Simulation summary

Within r2SCAN meta-GGA, CaGeF<sub>6</sub> (R-3) is found to have a largest principal value of the r2SCAN BTE lattice thermal conductivity tensor at 300 K of 2.01 W m-1 K-1.
Within r2SCAN meta-GGA, AlSiCN (P3m1) (temperature: 300) is found to have a largest principal value of the r2SCAN BTE lattice thermal conductivity tensor at 300 K of 325.73 W m-1 K-1, an isotope-pure κ<sub>ph</sub> at T = 300 K, averaged over directions (BTE, r2SCAN) of 302.65 W m-1 K-1, a r2SCAN BTE 4ph share of heat-carrying phonon scattering at T = 300 K of 1.5 %, a mean free path above which phonons carry half of the heat at 300 K (Boltzmann transport, r²SCAN) of 418.5 nm, a BTE-calculated LTC along the a axis at 300 K using r2SCAN of 325.73 W m-1 K-1 and a b-axis lattice thermal conductivity at 300 K from the Boltzmann transport equation with r2SCAN of 325.73 W m-1 K-1.